Nb2IrPd2 (space group Immm)
functional: r²SCAN
Nb-site field-gradient asymmetry parameter: 0.97
magnitude of e²qQ/h at the Nb site: 11.8 MHz
maximum niobium nuclear quadrupole resonance (NQR) frequency: 1.81 MHz
main component Vzz of the EFG tensor at Pd: 4.60 ×10²¹ V/m²
Pd-site field-gradient asymmetry parameter: 0.34

Yb4Al6PoO12 (space group I-43m)
functional: r²SCAN
O-site field-gradient asymmetry parameter: 0.49
magnitude of e²qQ/h at the O site: 1.50 MHz
maximum oxygen nuclear quadrupole resonance (NQR) frequency: 0.433 MHz